Calculated properties

Q: What does HSE06+SOC give for conduction electrons in Al7BN8 (No. 8)?
A: The Seebeck coefficient at 900 K (doping 1e+18 per cm³) is -553 μV/K, the Seebeck coefficient at 900 K (doping 1e+19 per cm³) is -357 μV/K, the Seebeck coefficient at 900 K (doping 1e+20 per cm³) is -176 μV/K and the Seebeck coefficient at 900 K (doping 1e+21 per cm³) is -69 μV/K.

Q: What does PBEsol give for MgB (No. 166)?
A: The volume is 12.5 Å³/atom.

Q: What does MACE-MPA-0 (machine-learned potential) give for Ru2Pt2Ni5 (No. 12)?
A: The energy of formation is 0.05 eV/atom.

Q: What does r2SCAN+rVV10 shifted to the HSE06 gap give for C11H12FIN4O3 (No. 1)?
A: The refractive index at 589 nm (at 53° from a) is 1.59, the refractive index at 589 nm (at 25° from b) is 1.90 and the refractive index at 589 nm (at 23° from c) is 1.97.

Task: estimate the r2SCAN result for MnFeCo2Ni (No. 42) (remark: doubtful: it includes the strain energy of another functional's geometry).
Answer: energy of formation 0.09 eV/atom

Task: estimate the r2SCAN result for FeCo3BeB (No. 5).
Answer: net moment 1.17 μB/atom

Q: What does r2SCAN give for a Ru2Si/Si(100) Schottky contact, with H segregated at the interface?
A: The interface energy is 0.06 J/m².

Task: estimate the r2SCAN result for Au2CuSn (R3m).
Answer: states at Fermi level with spin-orbit coupling 0.32 per eV per atom